First-principles data

Q: What does LDA give for Ti3NbRu2 in P4/mmm?
A: The unit cell volume is 87.86 Å³ and the number of formula units Z is 1.

Q: What does r²SCAN give for monoclinic Pb8Se7Te in #12?
A: The unit cell volume is 964.4 Å³ and the number of formula units Z is 2.

Q: What does HSE give for orthorhombic Nb-Mo-Ag-Al compound NbMoAgAl5 in #25?
A: The unit cell volume (Z = 1) is 124.9 Å³.

Task: estimate the GGA-PBE result for tetragonal La-Mn-Co-Ga compound La2MnCoGa2 in #129.
Answer: unit cell volume 265.0 Å³ and number of atoms in the cell 12

Q: What does GGA-PBEsol give for VRuCoPd in Pmmm?
A: The unit cell volume (4 atoms) is 50.17 Å³.

Q: What does PET-OMat-S (machine-learned potential) give for cubic sodium bismuth selenide NaBiSe2 in #227?
A: The unit cell volume (64 atoms) is 1761 Å³ and the volume per atom is 27.51 Å³.

Task: estimate the r²SCAN result for Rb2SrCuF6 in I4/mmm.
Answer: unit cell volume 337.8 Å³ and number of formula units Z 2

Task: estimate the MACE-MPA-0 (machine-learned potential) result for ScZn5 in P6/mmm.
Answer: unit cell volume 95.78 Å³ and number of formula units Z 1

Task: estimate the r²SCAN result for NaBH4 in P42/nmc.
Answer: unit cell volume 107.0 Å³, number of atoms in the cell 12 and volume per atom 8.920 Å³

Task: estimate the PET-OMat-S (machine-learned potential) result for hexagonal zirconium aluminum nitride Zr4AlN3 in #194.
Answer: unit cell volume 229.5 Å³ and number of atoms in the cell 16

Task: estimate the r²SCAN+rVV10 result for monoclinic sodium lead cadmium chloride NaPbCd2Cl8 in #10.
Answer: unit cell volume 308.5 Å³ and number of formula units Z 1

Q: What does r²SCAN give for triclinic SnGe4CSi2 in #1?
A: The unit cell volume is 158.9 Å³ and the number of formula units Z is 1.